Calculated properties

Task: estimate the r2SCAN+rVV10 result for Ag₂Te₃Y [C2/m, no. 12].
Answer: field gradient Vzz (Y) -2.51 ×10²¹ V/m² and field gradient's asymmetry (Y) 0.39

Task: estimate the r2SCAN+U result for BaLiO₅Pu [C2/c, no. 15].
Answer: field gradient Vzz (Li) 0.074 ×10²¹ V/m², field gradient's asymmetry (Li) 0.77, quadrupole coupling size (Li) 0.071 MHz, highest NQR line (Li) 0.039 MHz, field gradient Vzz (Ba) 20.6 ×10²¹ V/m² and field gradient's asymmetry (Ba) 0.18

Task: estimate the r2SCAN+rVV10 result for C₁₂H₁₂CaN₂O₈ [P2₁/c, no. 14].
Answer: field gradient Vzz (Ca) 1.58 ×10²¹ V/m², field gradient's asymmetry (Ca) 0.51, quadrupole coupling size (Ca) 1.56 MHz, highest NQR line (Ca) 0.325 MHz, field gradient Vzz (N) 4.18 ×10²¹ V/m² and field gradient's asymmetry (N) 0.10

Q: What does r²SCAN give for ordered Ba₁.₅Sr₀.₅PaN₃ [C2/m, no. 12]?
A: The field gradient Vzz (Sr) is 10.2 ×10²¹ V/m², the field gradient's asymmetry (Sr) is 0.77, the quadrupole coupling size (Sr) is 75.1 MHz and the highest NQR line (Sr) is 11.9 MHz.